Simulation summary

## SrAg2O3 in Pmmn
DFT (r2SCAN) results
intraband plasma frequency: 3.94 eV
square root of the mean-square Fermi velocity: 6.20 ×10⁵ m/s
electrical resistivity times electron MFP: 19.8 ×10⁻¹⁶ Ω m²
lowest Drude plasma frequency: 0.35 eV
largest intraband plasma frequency: 6.79 eV
figure of merit ρλ along the optimal transport axis: 6.66 ×10⁻¹⁶ Ω m²

## Sc2Cu2Al in P4/mbm
DFT (r2SCAN) results
K_0: 99 GPa

## AlInAs2 (100) [zincblende (110)]/tetragonal GeO2 (110) interface
r2SCAN+rVV10 with HSE06 band edges results
valence band offset (film relative to the substrate): 2.42 eV
conduction band offset (film relative to the substrate): 0.07 eV

## CuScSb2S5 in Cmc21, Sb vacancy (V_Sb), site 4a at 0 0.35 0.78, in the growth that favours it most
r2SCAN+rVV10 with HSE06 band edges results
remark: further charges may be stable
formation energy (charge +1, Fermi level at VBM): 2.03 eV
formation energy (charge -1, Fermi level at VBM): 2.65 eV
formation energy (charge -3, Fermi level at VBM): 4.00 eV

## La2Cu3AuGa4 in P-4m2
DFT (r2SCAN) results
mean net atomic charge of La from Bader analysis: 1.55 e
mean net atomic charge of Cu from Bader analysis: -0.50 e
mean net atomic charge of Au from Bader analysis: -1.08 e
mean net atomic charge of Ga from Bader analysis: -0.13 e

## diamond cubic Si in Fd-3m, Sb on Si's site next to interstitial F
DFT (r2SCAN) results
E_b for (Sb_Si-F_i)²⁺ formed from Sb_Si⁺ + F_i⁺ (energy cost of separating the pair): -0.45 eV
E_b for (Sb_Si-F_i)⁰ formed from Sb_Si⁺ + F_i⁻ (energy cost of separating the pair): 0.74 eV

## KZnP, thin (11-20)-oriented layer, about 10 Å thick (on the ordered crystal's own axes), with Cs for the outermost K
hybrid DFT (HSE06) results
EA: 1.61 eV

## ZnInF5·7H2O in P-1
r2SCAN+rVV10 results
mean Bader atomic volume of zinc: 8.7 Å³
mean Bader atomic volume of indium: 11.2 Å³
mean Bader atomic volume of oxygen: 17.5 Å³
mean Bader atomic volume of hydrogen: 1.6 Å³
mean Bader atomic volume of fluorine: 16.4 Å³